- monoclinic Ta2BiS7 [No. 11]: PET-MAD, harmonic, at constant volume, on a structure that the potential relaxed and DFT didn't harmonic heat capacity at 298 K by a learned potential 225 J/(mol K)